We ran HSE06 hybrid DFT on rhombohedral Re2LuBa4O12 (#166) and found that its maximum absolute local magnetic moment on Re (atomic-sphere integration) is 0.22 μ_B. We ran r2SCAN + spin-orbit coupling on monoclinic MnNi2Se6 (#12) and found that its magnetic hardness parameter √(K/(μ₀M_s²)) is 1.95, its BH_max limit is 8 kJ/m³ and its magnetic polarization J (spin only) is 0.21 T. When monoclinic CoCr3P4O16 (#6) is calculated with r2SCAN+U, the N_v at 300 K is 1.6e+20 cm^-3, the energy offset ΔE to the next same-spin valence band is 0.11 eV and the magnitude of the VBM offset between spin channels is 0.89 eV. We ran HSE06+D3 on 2H-WS2 (#194) (strained +3.38% in shear between [11-20] and [0001]) and found that its lowest zone-center optical phonon frequency (negative if imaginary) is 18.82 cm^-1. We ran DFT (PBEsol) on cubic In2Rh (#225) and found that its ΔE_f is -0.29 eV per atom. When orthorhombic Ta2Ba2O7 (#63) (under an applied pressure of 20 GPa) is calculated with HISS+SOC, the computed E_g^dir is 4.015 eV. We ran r2SCAN meta-GGA on Ag6AuIn (P-6m2) and found that its per-atom electron population of the occupied In(5p) states is 2.7 and its occupied In 5p band centre relative to E_F is -3.21 eV. When orthorhombic ReSc2B6 (#55) is calculated with r2SCAN meta-GGA, the mean imaginary part of the interband dielectric function from 800 to 2500 nm is 23. When rhombohedral HgK3Cs3F8 (#166) is calculated with r2SCAN meta-GGA, the energy above the hull (EAH) is 37 meV per atom, the atomisation energy per atom is 3.45 eV per atom, the density ρ is 4.13 g cm⁻³ and the ΔH_f (incl. SOC) is -2.636 eV per atom. When monoclinic Mn10Pd4CoFe (#12) is calculated with DFT (PBEsol) (remark: doubtful), the electronic DOS in a window of about ±0.4 eV centered on the Fermi energy is 1.274 states/eV per atom, the spin polarisation in the vicinity of the Fermi level is 13.05 % and the largest local magnetic moment (spin contribution) is 1.854 μ_B. We ran r2SCAN meta-GGA on a film of V2AlC on GaP(110) and found that its interfacial energy is 0.60 J/m2. When tetragonal FeNb3Ta4 (#123) is calculated with r2SCAN meta-GGA, the magnetization M is 0.10 Bohr magnetons per atom. When holes in Be2SeS (P-4m2) is calculated with r2SCAN + spin-orbit coupling, the 900 K Seebeck coefficient when doped to 1e+18 carriers per cubic centimeter is 686 μV K⁻¹, the 900 K Seebeck coefficient when doped to 1e+19 carriers per cubic centimeter is 489 μV K⁻¹, the 900 K Seebeck coefficient when doped to 1e+20 carriers per cubic centimeter is 298 μV K⁻¹ and the 900 K Seebeck coefficient when doped to 1e+21 carriers per cubic centimeter is 141 μV K⁻¹. We ran r2SCAN+rVV10 on tetragonal AgInS2(101) on top of tetragonal ZnSnAs2(101), coincidence cell 2 and found that its work of separation W_sep is 0.74 J/m2 and its minimum film–substrate interatomic distance is 2.34 Å. We ran r2SCAN+rVV10 on monoclinic GaBeCuSe3 (#8) and found that its bulk modulus is 75 GPa. We ran r2SCAN + spin-orbit coupling on mobile electrons in orthorhombic InLa3O6 (#36) and found that its 900 K Seebeck coefficient when doped to 1e+18 carriers per cubic centimeter is -568 μV K⁻¹, its 900 K Seebeck coefficient when doped to 1e+19 carriers per cubic centimeter is -371 μV K⁻¹, its 900 K Seebeck coefficient when doped to 1e+20 carriers per cubic centimeter is -184 μV K⁻¹ and its 900 K Seebeck coefficient when doped to 1e+21 carriers per cubic centimeter is -47 μV K⁻¹. When tetragonal Bi4Y5Te (#87) is calculated with r2SCAN+rVV10, the C11 is 136 GPa, the C12 is 32.0 GPa, the C13 is 17.2 GPa, the C33 is 153 GPa, the C44 is 25.5 GPa and the C66 is 40.3 GPa. We ran r2SCAN meta-GGA on ZrNi2Al3 (P6/mmm) and found that its electric field gradient (EFG) V_zz at zirconium nuclei is 6.33 ×10²¹ V/m², its (V_xx − V_yy)/V_zz at the Zr site is 0.00, its Zr NQCC (absolute value) is 26.9 MHz, its frequency of the uppermost Zr NQR line is 8.08 MHz, its electric field gradient (EFG) V_zz at nickel nuclei is -1.34 ×10²¹ V/m² and its (V_xx − V_yy)/V_zz at the Ni site is 0.00. When hole transport in stannite SnBeCu2S4 is calculated with HSE06 + spin-orbit coupling, the 900 K Seebeck coefficient when doped to 1e+18 carriers per cubic centimeter is 696 μV K⁻¹, the 900 K Seebeck coefficient when doped to 1e+19 carriers per cubic centimeter is 510 μV K⁻¹, the 900 K Seebeck coefficient when doped to 1e+20 carriers per cubic centimeter is 317 μV K⁻¹ and the 900 K Seebeck coefficient when doped to 1e+21 carriers per cubic centimeter is 156 μV K⁻¹. We ran HSE06 + spin-orbit coupling on mobile electrons in monoclinic Bi2Te2Se (#11) and found that its largest ratio of power factor to scattering time at 300 K is 22 ×10¹⁰ W/(m K² s), its largest ratio of power factor to scattering time at 600 K is 44 ×10¹⁰ W/(m K² s) and its largest ratio of power factor to scattering time at 900 K is 59 ×10¹⁰ W/(m K² s). When monoclinic Mo3K2O10 (#15) is calculated with r2SCAN meta-GGA, the electronic contribution to the dielectric constant is 3.15, the ionic contribution to the dielectric constant is 5.36, the index of refraction (n) is 1.77, the n_max − n_min is 0.088, the reflectance in the transparent region below the gap is 0.078 and the electronic polarizability is 24.3 Å³ per formula unit. We ran r2SCAN meta-GGA on the (130) surface of Y3GaS2 (Immm) and found that its surface energy is 0.84 J/m2. When La4Ga6O15 (Ima2) is calculated with r2SCANh, the magnetization M is 0.00 Bohr magnetons per atom. We ran r2SCAN meta-GGA on orthorhombic HfY3As4 (#65) and found that its unscreened Drude plasma energy is 3.97 eV, its minimum unscreened plasma energy over polarizations is 3.91 eV, its lowest bulk plasmon energy is 17.07 eV, its total solar absorptance of an opaque surface is 61 %, its daylight transmission at 10 nm thickness is 38 % and its spectral width of the hyperbolic regime is 0.00 eV.